DFT results

Ba2PdSi3 (Fmmm) was studied in r²SCAN, where its elastic stiffness C44 equals 28.1 GPa, its elastic stiffness C55 equals 41.6 GPa and its elastic stiffness C66 equals 27.0 GPa.
ordered In1.5Ga0.5O3 (R-3) was studied in r²SCAN, where its density equals 6.94 g cm⁻³, its formation energy with respect to competing phases equals 20 meV/atom and its cohesive energy equals 4.60 eV atom⁻¹.
Within HSE, Ba3In(BO3)3 (R-3) is found to have a calculated bandgap of 5.45 eV.
Within r²SCAN, CaRh4O8 (R-3m) is found to have an orbital-resolved DOS at E_F for Ca 3d (eV⁻¹ per Ca atom) of 0.014, an orbital-resolved DOS at E_F for Rh 4d (eV⁻¹ per Rh atom) of 0.65 and an orbital-resolved DOS at E_F for O 2p (eV⁻¹ per O atom) of 0.21.